Computed values

At the r2SCAN+rVV10 level, NaAgIn$_{2}$S$_{4}$ in #82 shows an Ag 4d orbital occupancy per atom of 9.9, a silver 4d band centre (filled states only, valence band top at zero) of -2.51 eV, an In 5s orbital occupancy per atom of 0.9, an indium 5s band centre (filled states only, valence band top at zero) of -6.37 eV, an In 5p orbital occupancy per atom of 1.5 and a S 3p orbital occupancy per atom of 4.8. At the r²SCAN level, TaNb$_{6}$W in #38 shows a Ta 5d orbital occupancy per atom of 3.9, an E$_{F}$-referenced center of mass of the occupied Ta 5d partial DOS of -1.71 eV, a Nb 4d orbital occupancy per atom of 4.3, an E$_{F}$-referenced center of mass of the occupied Nb 4d partial DOS of -1.73 eV, a W 5d orbital occupancy per atom of 4.9 and an E$_{F}$-referenced center of mass of the occupied W 5d partial DOS of -1.87 eV. According to r²SCAN, TiMnRhIr in #216 has a Ti 3d orbital occupancy per atom of 2.8, an E$_{F}$-referenced center of mass of the occupied Ti 3d partial DOS of -3.07 eV, a Mn 3d orbital occupancy per atom of 5.5, an E$_{F}$-referenced center of mass of the occupied Mn 3d partial DOS of -3.16 eV, a Rh 4d orbital occupancy per atom of 8.4 and an E$_{F}$-referenced center of mass of the occupied Rh 4d partial DOS of -3.36 eV. According to r2SCAN+rVV10, Hg4Te3Se in Pmn21 has a Hg 5d orbital occupancy per atom of 10, an E$_{F}$-referenced center of mass of the occupied Hg 5d partial DOS of -7.02 eV, a Te 5s orbital occupancy per atom of 1.9, an E$_{F}$-referenced center of mass of the occupied Te 5s partial DOS of -11.33 eV, a Te 5p orbital occupancy per atom of 4.8 and an E$_{F}$-referenced center of mass of the occupied Te 5p partial DOS of -2.44 eV.